First-principles data

Formula & Space group & System & Functional & Remark & Result \\
\hline
Ba₄ZrRu₃O₁₂ & R3̄m & - & DFT-r2SCAN & - & elastic constant (C11) 220 GPa; elastic constant (C12) 78.7 GPa; elastic constant (C13) 83.1 GPa; elastic constant (C33) 259 GPa; elastic constant (C44) 21.7 GPa; elastic constant (C14) 2.8 GPa \\
Fm-3m BaO(100) on P4mm BaTiO3(100) & - & - & r2SCAN+rVV10 & - & work of separation 3.09 J/m²; shortest distance across 1.95 Å; interface dipole -3.05 eV \\
MgS (magnesium monosulfide) & R3m & at 600 K & DFT-r2SCAN & - & lattice thermal conductivity 14 W/(m K); isotopically pure lattice thermal conductivity 14 W/(m K); lattice thermal conductivity in 100 nm grains 9.5 W/(m K); lattice thermal diffusivity 7.9 mm²/s; isochoric heat capacity 1.76 MJ/(m³ K); heat capacity weighted anharmonic linewidth percent of frequency 1.9 \\
CsNaNpF6 & P-31c & - & r2SCAN+U & - & mean Bader charge (Cs) 0.95 e; mean Bader charge (Na) 0.91 e; mean Bader charge (Np) 2.77 e; mean Bader charge (F) -0.77 e \\
AgCu3In4Te8 & P1 & - & DFT-r2SCAN & - & rms displacement along one axis (Te, 0 K) 4.1 pm; rms displacement along one axis (Te, 300 K) 11.5 pm \\
SrMg₂Ga₂N₄ & Cm & - & DFT-r2SCAN & - & rms displacement along one axis at 0 K (Sr) 0.042 Å; rms displacement along one axis at 0 K (Mg) 0.049 Å; rms displacement along one axis at 0 K (Ga) 0.036 Å; rms displacement along one axis at 0 K (N) 0.054 Å \\
NaW₂O₅(AsO₄) & P2₁2₁2₁ & interstitial hydrogen (Hᵢ), in the growth that favours it most & r2SCAN with HSE06 band edges & further charges may be stable & formation energy with Fermi level in mid gap -0.71 eV \\
Al₃BC₃ & P6₃/mmc & - & DFT-r2SCAN & - & distance to the next valence band 0.00 eV \\
Y₂CoGa₈ & P4/mmm & - & DFT-r2SCAN & - & electron phonon coupling lambda 0.45; three lowest branches share of lambda 19 %; superconducting temperature 0.55 K; superconducting temperature anisotropic 0.71 K; superconducting temperature by McMillan's formula 0.65 K; superconducting temperature by Allen and Dynes formula 0.66 K \\
IrPd₂Ga₂ & Cmmm & - & DFT-r2SCAN & - & interband ε2 (0.5 eV) 14; interband ε2 (0.75 eV) 26; interband ε2 (1 eV) 24; interband ε2 (1.25 eV) 24; interband ε2 (1.5 eV) 20; interband ε2 (2 eV) 15 \\
MnPd₁₄Ag & P4/mmm & neutral silver on the palladium site (Ag_Pd) (site 2 of 5), 32-atom cell & DFT-PBEsol & - & density of states within about 0.4 eV of the Fermi level 1.289 states/eV per atom; spin polarisation near the Fermi level 4.16 %; net spin moment of the cell 11.37 μB; largest spin moment on one atom 3.978 μB \\
ordered Hg₀.₂Cd₀.₈Se & I4̄ & - & DFT-HSE06 & - & lowest optical phonon at the zone centre (negative if imaginary) 37.91 cm⁻¹ \\
monoclinic zirconium(IV) oxide & - & gallium–calcium defect pair (Ga_Zr–Ca_Zr) & DFT-HSE06 & the host may rearrange around Ca_Zr–Ga_Zr(-1); a level of Ca_Zr–Ga_Zr may be missing & net spin moment (charge -1) 0 μB \\
Y₅Ge₃ & P6₃/mcm & - & DFT-r2SCAN & - & highest phonon energy 26 meV \\
LuWO4 & P2/c & - & r2SCAN+U and HSE06 & - & strongest infrared line 666 cm-1; strongest infrared line's intensity 1238 km/mol; total infrared intensity 5811 km/mol; highest polar longitudinal frequency 828 cm-1 \\
CrPd9Al2 & P4/mmm & - & DFT-r2SCAN & - & shear modulus 56.0 GPa; Young's modulus 152 GPa; Poisson ratio 0.36; density 10.1 g/cm³; hydrostatic bulk modulus 176 GPa; universal anisotropy index 1.8 \\
Cu₄Al & P2₁3 & +3% biaxial strain in the (001) plane & DFT-r2SCAN & - & reflectance at 589 nm 66.58 %; refractive index at 589 nm 2.396; refractive index at 193 nm 1.103; extinction coefficient at 193 nm 1.731 \\
Mg2Co3P & P63/mmc & - & DFT-r2SCAN & - & field gradient Vzz (Mg) -1.64 ×10²¹ V/m²; field gradient's asymmetry (Mg) 0.00; quadrupole coupling size (Mg) 7.90 MHz; highest NQR line (Mg) 2.37 MHz; field gradient Vzz (Co) 2.15 ×10²¹ V/m²; field gradient's asymmetry (Co) 0.55 \\
YF3 & - & N migration by the interstitial mechanism, orthorhombic, charge -3 & DFT-r2SCAN & r2SCAN's barrier changed by +0.31 eV from the smaller supercell to the larger, so it may not be converged in the cell's size; this method missed its lab check & migration barrier (along [0 0 1]) 1.58 eV \\
CaV₂O₄ & P1 & - & r2SCAN+U & - & elastic constant (C11) 223 GPa; elastic constant (C12) 127 GPa; elastic constant (C13) 107 GPa; elastic constant (C22) 230 GPa; elastic constant (C23) 118 GPa; elastic constant (C33) 243 GPa \\
film of YOF(0001) on SiO₂(101) [I4̄2d] & - & - & r2SCAN+rVV10 & - & shortest distance across 1.63 Å \\
NaGaSiS₄ & Cmcm & - & r2SCAN + spin-orbit coupling & - & r2SCAN gap with the coupling 2.28 eV \\
Mn₂Ga₃ & I4/mmm & double counting: fixed, bands: pbesol, kelvin: 600 & PBEsol+DMFT at 600 K with a fixed double counting & - & magnetic ions' share of the states at the poorer edge of the gap by DMFT, taken as 0 if there is no gap or a wide band sets it 0.00 %; mean lasting moment of the Mn atoms by DMFT 2.92 μB \\
perovskite RbVF₃ & - & - & DFT-PBEsol & - & net moment 0.00 μB per atom \\